Computed values

| compound | symmetry | case | experimental value | theory | calculated VBM–CBM gap [eV] |
|---|---|---|---|---|---|
| trigonal AlBP2 | P3m1, trigonal | +1.5% [1-100] uniaxial strain, lateral dimensions fixed | - | HSE | 1.19 |
| tetragonal SO2F2 | P41212, tetragonal | - | - | r2SCAN+rVV10 | 6.96 |
| CaLa2P | R-3m | (11-20) surface, 4.0 Å film | - | HSE | 0.00 |
| Ca2CuRh3 | R-3m | - | - | r²SCAN | 0.00 |
| tetragonal AgPtNiZn | I-4m2, tetragonal | fixed MgPtNiZn cell | - | r²SCAN | 0.00 |
| orthorhombic MoRh2 | Pnma, orthorhombic | - | MoRh2 (ε, hexagonal, P63/mmc): band gap 0 eV (a metal, no gap) | GGA-PBEsol | 0.00 |
| trigonal RuRhCoAl | P3m1, trigonal | (11-20) slab, film 6.8 angstroms in thickness | - | HSE | 0.00 |
| monoclinic Cu2Mg3Si4O14 | C2/c, monoclinic | - | - | HSE | 2.15 |
| monoclinic Ag2ZnGeS3Se | Cm, monoclinic | - | - | HSE | 1.42 |
| monoclinic La4Si4I3 | C2/m, monoclinic | - | - | HSE | 0.00 |
| NbO2 | P42/mnm | on the lattice of TiO2 | unstrained NbO2 (I41/a): band gap 0.88 eV | PBEsol+DMFT | 0.00 |
| Ba2CaSbBr2Cl | P4/mmm | on the lattice of Sr2CaSbBr2Cl | - | HSE | 1.15 |